Task: estimate the r²SCAN result for the (101) surface of CaSi2B2O8 in Pnma (ending in 2 O over Ca).
Answer: filled surface-state level above Ev 0.93 eV, empty surface state depth below EC 0.45 eV and isotropic surface stress f (tensile positive) -0.6 N/m

Q: What does r²SCAN give for an YAg(CO3)2(0 0 1) slab in C2/c (outermost layer O, subsurface O and CO)?
A: The filled surface-state level above Ev is 0.15 eV and the isotropic surface stress f (tensile positive) is 1.8 N/m.